B1 strontium oxide by GGA-PBEsol → volume of the conventional unit cell (Z = 4) 134.5 Å³
TeO2 (space group P212121) by SevenNet-0 (machine-learned potential) → volume of the conventional unit cell (12 atoms) 203.2 Å³
GaInN2 (space group R-3m) by GFN1-xTB (tight binding) → volume of the conventional unit cell (hexagonal axes) 151.0 Å³, number of formula units Z 3
Ta5Mo4 (space group I4/mmm) by MACE-MPA-0 (machine-learned potential) → volume of the conventional unit cell (Z = 2) 305.1 Å³
C3Hf2Ti (space group P-3m1) by r²SCAN → volume of the conventional unit cell (6 atoms) 70.36 Å³
BiIPt (space group P-3m1) by r2SCAN+rVV10 → volume of the conventional unit cell (Z = 2) 172.0 Å³
Ba3Bi2Se7 (space group I4/mmm) by GGA-PBEsol → volume of the conventional unit cell (Z = 2) 767.9 Å³
Ag3ClS3Te (space group R3m) by GGA-PBE → volume of the conventional unit cell (hexagonal axes) 618.9 Å³, number of formula units Z 3, volume per atom 25.79 Å³
BaS3Sr2 (space group C2/m) by HSE → volume of the conventional unit cell 702.5 Å³, number of formula units Z 4
W2Mo (space group P-3m1) by EAM (force field) → volume of the conventional unit cell 47.65 Å³, number of atoms in the cell 3, volume per atom 15.88 Å³
Li2PPd (space group R3m) by r²SCAN → volume of the conventional unit cell (hexagonal axes) 177.2 Å³, number of atoms in the cell 12
AgHfPd3Zr (space group Imm2) by r²SCAN → volume of the conventional unit cell (Z = 4) 417.0 Å³
Sr2Mg3GaSn4 (space group P-4m2) by GGA-PBEsol → volume of the conventional unit cell 270.4 Å³, number of formula units Z 1
Al2Au3Cu2Sn2 (space group P3m1) by SevenNet-0 (machine-learned potential) → volume of the conventional unit cell 169.6 Å³, number of atoms in the cell 9
Be6C12Hf2SiW6 (space group C2/m) by HSE → volume of the conventional unit cell (Z = 2) 491.4 Å³
CoAgNi (space group P3m1) by MACE-MPA-0 (machine-learned potential) → volume of the conventional unit cell 40.34 Å³, number of atoms in the cell 3, volume per atom 13.45 Å³